DFT results

Calculations on MgFe2Al9 (P6/mmm) with r²SCAN yield a plasma frequency of 2.99 eV, a rms Fermi velocity of 4.24 ×10⁵ m/s, a resistivity times mean free path of 26.1 ×10⁻¹⁶ Ω m², a lowest plasma frequency of 2.35 eV, a highest plasma frequency of 3.97 eV and a resistivity times mean free path along best axis of 15.7 ×10⁻¹⁶ Ω m².

Calculations on Mg2Pd8Sb (Immm, No. 71) with r²SCAN yield a plasma frequency of 4.35 eV, a rms Fermi velocity of 6.01 ×10⁵ m/s, a resistivity times mean free path of 16.5 ×10⁻¹⁶ Ω m², a lowest plasma frequency of 3.97 eV, a highest plasma frequency of 4.77 eV and a resistivity times mean free path along best axis of 14.6 ×10⁻¹⁶ Ω m².

Calculations on CaZn3 (Cmcm) with r²SCAN yield a plasma frequency of 5.40 eV, a rms Fermi velocity of 6.72 ×10⁵ m/s, a resistivity times mean free path of 12.4 ×10⁻¹⁶ Ω m², a lowest plasma frequency of 4.53 eV, a highest plasma frequency of 6.50 eV and a resistivity times mean free path along best axis of 9.30 ×10⁻¹⁶ Ω m².

Calculations on Y3ZrSb4 (P2/c, No. 13) with r2SCAN+rVV10 yield a plasma frequency of 3.42 eV, a rms Fermi velocity of 6.55 ×10⁵ m/s, a resistivity times mean free path of 28.0 ×10⁻¹⁶ Ω m², a lowest plasma frequency of 3.35 eV, a highest plasma frequency of 3.53 eV and a resistivity times mean free path along best axis of 26.9 ×10⁻¹⁶ Ω m².

Calculations on Zr2Cu2GeSiAs2 (P-4m2, No. 115) with r²SCAN yield a plasma frequency of 3.18 eV, a rms Fermi velocity of 6.75 ×10⁵ m/s, a resistivity times mean free path of 34.5 ×10⁻¹⁶ Ω m², a lowest plasma frequency of 1.95 eV, a highest plasma frequency of 3.65 eV and a resistivity times mean free path along best axis of 27.5 ×10⁻¹⁶ Ω m².

Calculations on NbFeGa (Imma, No. 74) with r²SCAN yield a plasma frequency of 3.60 eV, a rms Fermi velocity of 3.58 ×10⁵ m/s, a resistivity times mean free path of 14.8 ×10⁻¹⁶ Ω m², a lowest plasma frequency of 3.49 eV, a highest plasma frequency of 3.77 eV and a resistivity times mean free path along best axis of 13.3 ×10⁻¹⁶ Ω m².

With r²SCAN, we obtain for Ca2Zn2Sn (Immm) a plasma frequency of 4.26 eV, a rms Fermi velocity of 6.71 ×10⁵ m/s, a resistivity times mean free path of 19.8 ×10⁻¹⁶ Ω m², a lowest plasma frequency of 3.35 eV, a highest plasma frequency of 5.23 eV and a resistivity times mean free path along best axis of 14.8 ×10⁻¹⁶ Ω m².

Calculations on Nb6VMo (I4/mmm, No. 139) with r²SCAN yield a plasma frequency of 6.39 eV, a rms Fermi velocity of 4.96 ×10⁵ m/s, a resistivity times mean free path of 6.57 ×10⁻¹⁶ Ω m², a lowest plasma frequency of 5.65 eV, a highest plasma frequency of 6.73 eV and a resistivity times mean free path along best axis of 5.90 ×10⁻¹⁶ Ω m².

With r²SCAN, we obtain for HfFe2Al5 (I4/mmm, No. 139) a plasma frequency of 3.54 eV, a rms Fermi velocity of 3.76 ×10⁵ m/s, a resistivity times mean free path of 19.8 ×10⁻¹⁶ Ω m², a lowest plasma frequency of 2.50 eV, a highest plasma frequency of 3.96 eV and a resistivity times mean free path along best axis of 16.6 ×10⁻¹⁶ Ω m².

With r²SCAN, we obtain for SrMgAg4In2 (R-3m, No. 166) a plasma frequency of 5.82 eV, a rms Fermi velocity of 9.20 ×10⁵ m/s, a resistivity times mean free path of 14.0 ×10⁻¹⁶ Ω m², a lowest plasma frequency of 4.49 eV, a highest plasma frequency of 6.38 eV and a resistivity times mean free path along best axis of 12.0 ×10⁻¹⁶ Ω m².

With r²SCAN, we obtain for Sc5Mg2RuRh2 (P4/mbm) a plasma frequency of 1.90 eV, a rms Fermi velocity of 2.12 ×10⁵ m/s, a resistivity times mean free path of 35.9 ×10⁻¹⁶ Ω m², a lowest plasma frequency of 1.43 eV, a highest plasma frequency of 2.60 eV and a resistivity times mean free path along best axis of 24.8 ×10⁻¹⁶ Ω m².

With r²SCAN, we obtain for Mg2Pd5In (Pbam, No. 55) a plasma frequency of 4.56 eV, a rms Fermi velocity of 7.91 ×10⁵ m/s, a resistivity times mean free path of 19.6 ×10⁻¹⁶ Ω m², a lowest plasma frequency of 4.37 eV, a highest plasma frequency of 4.88 eV and a resistivity times mean free path along best axis of 18.3 ×10⁻¹⁶ Ω m².